First-principles data

We ran r2SCAN on CuMg3Sc4 (P4/mmm, tetragonal) and found that its volumetric mass density is 3.00 g/cm³, its ΔE vs. competing phases is 19 meV atom⁻¹, its E_coh is 3.22 eV atom⁻¹ and its density of states at the Fermi level is 0.77 per eV per atom.
We ran r2SCAN on Ba2Pt6GaB (R-3m) and found that its formation enthalpy is -0.73 eV atom⁻¹.
When La5Se6 (C2/m) is calculated with r2SCAN+rVV10, the volume per atom is 30.4 A^3/atom.
We ran r2SCAN on AgAlBr6Rb2 (Fm-3m, cubic) and found that its volumetric mass density is 4.270 g/cm³, its average nearest-neighbor distance is 2.802 Å, its cell length a is 10.69 Å and its average distance from the Br site to the atoms in its nearest-neighbour shell is 2.518 Å.
When MnCoNi2 (P4/mmm) is calculated with SCAN+rVV10 (remark: doubtful: it relaxed to a cell whose proportions differ from the given one's by over 8%), the net magnetic moment μ is 1.71 μ_B/atom.
When CuHg2InS3Te (P1, triclinic) is calculated with BEEF-vdW, the calculated band gap Eg is 0.00 eV.
We ran PET-MAD-S 1.6 (machine-learned potential) on NaKTe (F-43m) and found that its minimum optical phonon frequency ω_min at the Γ point (imaginary modes negative) is 107.6 cm⁻¹.
When BaMg2PtSi (I4mm, tetragonal) is calculated with r2SCAN, the modulus of rigidity is 27.4 GPa, the Young's modulus is 71.2 GPa, the Poisson ratio (ν) is 0.30, the volumetric mass density is 5.79 g/cm³, the bulk modulus (K) is 59.2 GPa and the universal anisotropy is 0.29.
Experimentally, In2Te (phase not stated) has a formation enthalpy of -19 kcal/mol (298 K). We ran optB88-vdW on In2Te (C2/m, monoclinic) (remark: doubtful: it includes the strain energy of another functional's geometry) and found that its formation enthalpy is -0.19 eV atom⁻¹.
We ran r2SCAN on Au3Rh2Ti3 (P-62m, hexagonal) and found that its g(EF) is 0.73 per eV per atom.
We ran r2SCAN on Al2PdYb (Cmcm, orthorhombic) and found that its real part of the dielectric constant at a wavelength of 633 nm is -4.1 and its Im(ε) at 633 nm is 14.
We ran r2SCAN on Ge5Si11 (P1) (remark: signs depend on the cell's orientation) and found that its electrooptic constant r11 is 0.00 pm/V, its electrooptic constant r41 is 0.00 pm/V, its electrooptic constant r52 is 0.00 pm/V, its electrooptic constant r51 is 0.00 pm/V, its electrooptic constant r13 is 0.00 pm/V and its electrooptic constant r42 is 0.00 pm/V.